Computed values

formula & space group & method & result \\
\hline
C8H6FNO & P2_1, #4 & r²SCAN+rVV10 & mean Bader basin volume (C) 9.4 Å³; mean Bader basin volume (H) 5.8 Å³; mean Bader basin volume (O) 18.9 Å³; mean Bader basin volume (N) 13.9 Å³; mean Bader basin volume (F) 16.3 Å³ \\
Fe8MnY3 & R3m, #160 & r2SCAN & mean Bader basin volume (Y) 14.8 Å³; mean Bader basin volume (Mn) 15.6 Å³; mean Bader basin volume (Fe) 16.1 Å³ \\
LaRhSe3 & Pnma & r2SCAN & mean Bader basin volume (La) 20.9 Å³; mean Bader basin volume (Rh) 15.8 Å³; mean Bader basin volume (Se) 25.0 Å³ \\
Sn3Cd2O8 & C2/m, #12 & r2SCAN & mean Bader basin volume (Cd) 16.3 Å³; mean Bader basin volume (Sn) 10.1 Å³; mean Bader basin volume (O) 14.2 Å³ \\
ZnPd2Hf & Fm-3m, #225 & r2SCAN & mean Bader basin volume (Hf) 12.8 Å³; mean Bader basin volume (Pd) 19.1 Å³; mean Bader basin volume (Zn) 13.0 Å³ \\
MnCsSbSe3 & Cmc2_1, #36 & r²SCAN+rVV10 & mean Bader basin volume (Cs) 38.1 Å³; mean Bader basin volume (Mn) 14.5 Å³; mean Bader basin volume (Sb) 22.4 Å³; mean Bader basin volume (Se) 36.2 Å³ \\
BaGe2O5 & Cmce, #64 & r2SCAN & mean Bader basin volume (Ba) 21.5 Å³; mean Bader basin volume (Ge) 6.9 Å³; mean Bader basin volume (O) 12.6 Å³ \\
Al12Pd7Ba2 & P-6, #174 & r2SCAN & mean Bader basin volume (Ba) 24.2 Å³; mean Bader basin volume (Pd) 28.8 Å³; mean Bader basin volume (Al) 10.4 Å³ \\
SnIn8Mg2 & C2/m, #12 & r2SCAN & mean Bader basin volume (Mg) 8.1 Å³; mean Bader basin volume (In) 30.2 Å³; mean Bader basin volume (Sn) 30.7 Å³ \\
PtFeMn2 & I-4m2, #119 & r2SCAN & mean Bader basin volume (Mn) 11.3 Å³; mean Bader basin volume (Fe) 12.1 Å³; mean Bader basin volume (Pt) 20.5 Å³ \\
In2Pd9Sb & P4/mmm, #123 & r2SCAN & mean Bader basin volume (Pd) 16.3 Å³; mean Bader basin volume (In) 14.7 Å³; mean Bader basin volume (Sb) 16.8 Å³ \\
AuIr2Zr2 & P4/mbm, #127 & r2SCAN & mean Bader basin volume (Zr) 12.6 Å³; mean Bader basin volume (Ir) 21.9 Å³; mean Bader basin volume (Au) 22.6 Å³ \\
SnIn3Ca & Cmcm, #63 & r2SCAN & mean Bader basin volume (Ca) 15.8 Å³; mean Bader basin volume (In) 28.0 Å³; mean Bader basin volume (Sn) 36.1 Å³ \\
Ga2Mg3Ca2 & C2/m, #12 & r2SCAN & mean Bader basin volume (Ca) 16.1 Å³; mean Bader basin volume (Mg) 17.0 Å³; mean Bader basin volume (Ga) 44.7 Å³ \\
LaSi2 & C2/m & r2SCAN & mean Bader basin volume (La) 23.7 Å³; mean Bader basin volume (Si) 22.1 Å³ \\
ZnRh6Mg5 & Immm, #71 & r2SCAN & mean Bader basin volume (Mg) 5.1 Å³; mean Bader basin volume (Rh) 22.8 Å³; mean Bader basin volume (Zn) 11.6 Å³ \\
Al5Pt3Y & Pnma, #62 & r2SCAN & mean Bader basin volume (Y) 15.7 Å³; mean Bader basin volume (Pt) 34.5 Å³; mean Bader basin volume (Al) 6.8 Å³ \\
Ba2GeTe2F2 & P-4m2, #115 & r²SCAN+rVV10 & mean Bader basin volume (Ba) 25.9 Å³; mean Bader basin volume (Ge) 25.7 Å³; mean Bader basin volume (Te) 46.9 Å³; mean Bader basin volume (F) 15.1 Å³ \\
Cd2Cu2Ba3Sb4 & P-3m1, #164 & r²SCAN+rVV10 & mean Bader basin volume (Ba) 28.2 Å³; mean Bader basin volume (Cu) 21.1 Å³; mean Bader basin volume (Cd) 24.1 Å³; mean Bader basin volume (Sb) 39.2 Å³ \\
Ga5Rh2Ba & Immm, #71 & r2SCAN & mean Bader basin volume (Ba) 26.3 Å³; mean Bader basin volume (Rh) 21.3 Å³; mean Bader basin volume (Ga) 17.9 Å³ \\
SrEuCmNbO6 & P-1, #2 & r2SCAN & mean Bader basin volume (Sr) 16.5 Å³; mean Bader basin volume (Eu) 17.8 Å³; mean Bader basin volume (Cm) 16.8 Å³; mean Bader basin volume (Nb) 9.1 Å³; mean Bader basin volume (O) 14.1 Å³ \\
Sn2Y6SbTe3 & C2/m, #12 & r²SCAN+rVV10 & mean Bader basin volume (Y) 17.2 Å³; mean Bader basin volume (Sn) 42.2 Å³; mean Bader basin volume (Sb) 41.9 Å³; mean Bader basin volume (Te) 42.2 Å³ \\
beta-CuRbC2 & - & r2SCAN & mean Bader basin volume (Rb) 30.4 Å³; mean Bader basin volume (Cu) 29.3 Å³; mean Bader basin volume (C) 18.8 Å³ \\
IrNiTe6 & R-3, #148 & r2SCAN & mean Bader basin volume (Ni) 13.0 Å³; mean Bader basin volume (Ir) 20.3 Å³; mean Bader basin volume (Te) 27.3 Å³ \\